{"formula": "intermetallic Y3Mg4Al2", "sg": "C2/m", "xc": "r²SCAN", "volume of the conventional unit cell (18 atoms) [Å³]": 438.6, "volume per atom [Å³]": 24.37}
{"formula": "Ru (ruthenium metal)", "sg": "R-3m", "xc": "HSE", "volume of the conventional unit cell (hexagonal axes, 9 atoms) [Å³]": 119.1}
{"formula": "intermetallic BeHg2", "sg": "Amm2", "xc": "GGA-PBE", "volume of the conventional unit cell [Å³]": 264.6, "number of atoms in the cell": 12}
{"formula": "YGa2", "sg": "P6/mmm", "xc": "r²SCAN", "volume of the conventional unit cell [Å³]": 62.46, "number of formula units Z": 1}